First-principles data

Interstitial H in 1T-ZrS2 (P-3m1) was studied in r²SCAN+rVV10 with HSE06 band edges (remark: further charges may be stable), where its transition level above valence band (+1/-1) equals 1.56 eV and its transition level below conduction band (+1/-1) equals 0.12 eV. ordered Sr0.5Ca0.5Br2 (Cmmm, #65) was studied in evGW@r²SCAN, where its calculated smallest direct gap equals 8.117 eV. Within r²SCAN+U, natisite-type lithium vanadyl silicate is found to have a highest phonon frequency of 1064 cm-1, a highest longitudinal phonon frequency at gamma of 1056 cm-1, a mean phonon frequency of 451 cm-1, a Debye temperature of the mean phonon frequency of 865 K, a widest phonon gap of 192 cm-1 and a zero point energy of 83.8 meV/atom. Within r²SCAN+rVV10, RbAu4TlP2 (I-4, #82) is found to have an energy above hull of 107 meV/atom, a cohesive energy of 3.35 eV/atom, a density of 8.30 g/cm³ and a formation energy with spin-orbit coupling of -0.142 eV/atom. Within r²SCAN+rVV10, Pb2CdO2Br2 (C2/m) is found to have an electron effective mass of 0.46 electron masses. Within r²SCAN shifted to the HSE06 gap, Li2AgVSe4 (I-4) is found to have a calculated onset above band gap of 0.49 eV, an onset of direct absorption at 10 per μm of 2.02 eV, a direct absorption at 589 nm of 21 per μm and an efficiency of an ideal solar cell 0.5 μm thick by direct absorption of 17.5 %. Within r²SCAN, Ca3Cu2O5 (Immm, #71) (at 300 K) is found to have a lattice thermal conductivity of 7.8 W/(m K), an isotopically pure lattice thermal conductivity of 7.8 W/(m K), a lattice thermal conductivity in 100 nm grains of 6.0 W/(m K), a lattice thermal diffusivity of 2.7 mm²/s, an isochoric heat capacity of 2.84 MJ/(m³ K) and a heat capacity weighted anharmonic linewidth percent of frequency of 2.4. Within r²SCAN+rVV10, C10H10Cl2CoN2O2 (C2/c, #15) is found to have an energy above hull of 202 meV/atom, a cohesive energy of 4.89 eV/atom and a density of 1.83 g/cm³. An O-site vacancy (V_O) in cubic dysprosium sesquioxide (in the growth that favours it most) was studied in r²SCAN with HSE06 band edges, where its formation energy with Fermi level at valence band top (charge +2) equals -6.58 eV, its formation energy with Fermi level at valence band top (charge +1) equals -3.61 eV, its formation energy with Fermi level at valence band top (charge 0) equals 0.55 eV, its formation energy with Fermi level at valence band top (charge -1) equals 5.83 eV and its formation energy with Fermi level at valence band top (charge -2) equals 11.65 eV. ScBC (Immm) was studied in r²SCAN, where its colour CIELAB (L*) equals 78, its colour CIELAB (a*) equals 1, its colour CIELAB (b*) equals 1 and its colour CIELAB (C*) equals 2. Within PBEsol+DMFT at 600 K with a fixed double counting, paramagnetic, ZrTi3N4 (Cmmm, #65) is found to have a paramagnet's gap by DMFT of 0.0 eV, a mass enhancement by DMFT of 1.19, an electronic heat capacity coefficient γ by DMFT, per formula unit of 9.5 mJ/(mol K²), an instantaneous local moment by DMFT of 1.464 μB and a lasting local moment by DMFT of 0.13 μB. Within MACE-MPA-0 (machine-learned potential), ordered In0.5Al0.5Te (Cm, #8) is found to have a shear modulus (Hill average) of 10.37 GPa, a Young's modulus (Hill average) of 25.59 GPa, a Poisson's ratio (Hill average) of 0.233, a longitudinal speed of sound in a polycrystal of 2.468 km/s, a transverse speed of sound in a polycrystal of 1.455 km/s and an elastic Debye temperature of 148.7 K.